First-principles data

Crystal; Functional; Remark; Result
MoSi2(001) (I4/mmm)/Al(100) (Fm-3m) interface; r2SCAN+rVV10; -; "work of separation 2.45 J/m²; shortest distance across 2.42 Å; contact potential 0.26 eV"
Sb2Se3(100) (Pnma)/LaTaO4(100) (P2_1/c) interface; r2SCAN+rVV10; -; "work of separation 0.356 J/m²; shortest distance across 2.07 Å; interface dipole 0.597 eV"
Sr3Ti2O7(001) (I4/mmm)/AlP(100) (F-43m) interface; r2SCAN+rVV10; -; "work of separation 1.65 J/m²; shortest distance across 1.77 Å; interface dipole -3.81 eV"
Pm-3m TbZn(100) on Cmcm Sr3Sn2O7(100); r2SCAN+rVV10; this method failed a lab check: work of separation; work of separation 1.48 J/m²
In(001) (I4/mmm)/V2C(111) (Pbcn) interface, fit 2; r2SCAN+rVV10; -; "work of separation 2.75 J/m²; shortest distance across 2.37 Å; contact potential 0.353 eV"
Tl(10-10) (P6_3/mmc)/Co2Si(100) (Pnma) interface; r2SCAN+rVV10; -; "work of separation 2.16 J/m²; shortest distance across 2.62 Å; contact potential -0.41 eV"
LiC(101) (Immm)/Rb2HgO2(101) (I4/mmm) interface, fit 2; r2SCAN+rVV10; -; "work of separation 0.651 J/m²; shortest distance across 1.90 Å; interface dipole 1.31 eV"
Pmmn Cu3Sn(001) on Immm Sr2PdO3(001); r2SCAN+rVV10; this method failed a lab check: work of separation; work of separation 0.70 J/m²
Pm-3m NdZn(100) on R3m KBrO3(11-20); r2SCAN+rVV10; this method failed a lab check: work of separation; work of separation 3.65 J/m²
Nb4O5(100) (P4_2/nmc)/Rh(110) (Fm-3m) interface; r2SCAN+rVV10; -; "work of separation 4.65 J/m²; shortest distance across 2.13 Å; contact potential -0.211 eV"
BaNb7O9(001) (P4/mmm)/ZrO2(111) (Fm-3m) interface; r2SCAN+rVV10; this method failed a lab check: work of separation; work of separation 1.21 J/m²
Cr2AlC(0001) (P6_3/mmc)/TaO2(100) (P4_2/mnm) interface; r2SCAN+rVV10; -; "work of separation 2.86 J/m²; shortest distance across 1.96 Å; contact potential 0.35 eV"
Ca2SnO4(010) (Pbam)/BaZnF4(010) (Cmc2_1) interface; r2SCAN+rVV10; -; "work of separation 1.22 J/m²; shortest distance across 2.36 Å; interface dipole -0.737 eV"
VNi3(112) (I4/mmm)/Ga2O3(0001) (R-3c) interface; r2SCAN+rVV10; this method failed a lab check: work of separation; work of separation 1.97 J/m²
P21/c LaTaO4(100) on R3c BiFeO3(11-20); r2SCAN+rVV10; -; "work of separation 1.47 J/m²; shortest distance across 2.24 Å; interface dipole -0.52 eV"
Sn(100)/MoC(10−11); r2SCAN+rVV10; -; "work of separation 2.44 J/m²; work of adhesion (at most twice the metal's surface energy) 1.19 J/m²; contact angle 0 degrees; spacing 2.21 Å"
Ag(111) (Fm-3m)/Ca3V2O8(11-2) (C2/m) interface; r2SCAN+rVV10; this method failed a lab check: work of separation; work of separation 0.674 J/m²
I-42m Cu2CdGeSe4(001) on I4/mmm SnF4(001); r2SCAN+rVV10; -; "work of separation 0.39 J/m²; shortest distance across 2.39 Å; interface dipole -2.15 eV"
Pd2Si(11-21) (P-62m)/Gd2BiO2(101) (I4/mmm) interface; r2SCAN+rVV10; -; "work of separation 1.41 J/m²; shortest distance across 1.74 Å; contact potential 1.32 eV"
Pm-3m SrTiO3(100) on P-3m1 La2O3(0001); r2SCAN+rVV10; -; "work of separation 1.52 J/m²; shortest distance across 1.86 Å; interface dipole 0.488 eV"
ZnTe(110) (F-43m)/BaSe(100) (Fm-3m) interface; r2SCAN+rVV10; -; "work of separation 0.296 J/m²; shortest distance across 2.41 Å; interface dipole 1.45 eV"
Pbcn W2C(010) on Cmc21 Zn2PN3(100); r2SCAN+rVV10; this method failed a lab check: work of separation; work of separation 3.20 J/m²
TaTe4(100) (P4/mcc)/Cu(111) (Fm-3m) interface; r2SCAN+rVV10; -; "work of separation 1.20 J/m²; shortest distance across 2.51 Å; contact potential -0.105 eV"
I-42m Zr3GeO8(001) on Fm-3m CaO(100); r2SCAN+rVV10; -; "work of separation 0.962 J/m²; shortest distance across 2.38 Å; interface dipole 0.793 eV"